Computed values

r²SCAN+U gives SrBiMn2O6 in I4mm a density of electronic states at εF of 0.097 per eV per atom.
DFT (r2SCAN) gives strontium palladium platinum silicide (SrPdPt₂Si₂) in P3̄m1 a density of electronic states at εF of 0.39 per eV per atom.
r²SCAN+rVV10 predicts that AuSbTe2 in R-3m has a density of electronic states at εF of 0.32 per eV per atom.
DFT (r2SCAN) gives ordered Mg₂.₅Zn₀.₅Cu₂ in P4/mmm a density of electronic states at εF of 0.28 per eV per atom.
DFT (r2SCAN) gives intermetallic ZrCu₂Zn₁₀ in Fmmm a density of electronic states at εF of 0.24 per eV per atom.
DFT (r2SCAN) predicts that WNi12Sn3 in P4/mmm has a density of electronic states at εF of 0.66 per eV per atom.
r²SCAN+U+rVV10 predicts that rubidium iron chloride (RbFe₂Cl₈) in C2/m has a density of electronic states at εF of 0.11 per eV per atom.
DFT (r2SCAN) predicts that intermetallic BaIrZn₂In in P4/mmm has a density of electronic states at εF of 0.44 per eV per atom.
DFT (r2SCAN) gives intermetallic Sr₂Mg₂Pd in C2/c a density of electronic states at εF of 0.62 per eV per atom.
DFT (r2SCAN) gives Ni2FeAl in I4/mmm a density of electronic states at εF of 1.02 per eV per atom.
DFT (r2SCAN) predicts that intermetallic FeNi₄Al in C2/m has a density of electronic states at εF of 0.63 per eV per atom.
DFT (r2SCAN) predicts that intermetallic CaPd₂Ga₂ in I4/mmm has a density of electronic states at εF of 0.44 per eV per atom.
DFT (r2SCAN) gives intermetallic Zr₄IrPd in Cmmm a density of electronic states at εF of 0.59 per eV per atom.
DFT (r2SCAN) predicts that Ca3LaS4 in Cmmm has a density of electronic states at εF of 0.25 per eV per atom.
DFT (r2SCAN) predicts that vanadium iron aluminum carbide (VFeAlC) in P3̄m1 has a density of electronic states at εF of 0.51 per eV per atom.
DFT (r2SCAN) predicts that Ba2HfNbN4 in P4mm has a density of electronic states at εF of 0.49 per eV per atom.
DFT (r2SCAN) predicts that intermetallic ZrNiAuAl in P6̄m2 has a density of electronic states at εF of 0.52 per eV per atom.
DFT (r2SCAN) gives Ti3NbS6 in R-3 a density of electronic states at εF of 0.49 per eV per atom.
DFT (r2SCAN) gives calcium rhodium germanide (CaRhGe₂) in Cmcm a density of electronic states at εF of 0.42 per eV per atom.
DFT (r2SCAN) predicts that intermetallic Hf₂Rh₉Sn in P4/mmm has a density of electronic states at εF of 0.73 per eV per atom.
DFT (r2SCAN) gives yttrium iridium germanide (Y₄IrGe₃) in Pmm2 a density of electronic states at εF of 0.62 per eV per atom.
DFT (r2SCAN) gives Y3RhAl3Sn2 in P-62m a density of electronic states at εF of 0.26 per eV per atom.
DFT (r2SCAN) predicts that intermetallic SrCu₄Ag in Cmmm has a density of electronic states at εF of 0.41 per eV per atom.
DFT (r2SCAN) predicts that intermetallic Y₄CuIn₃ in P4/mmm has a density of electronic states at εF of 0.60 per eV per atom.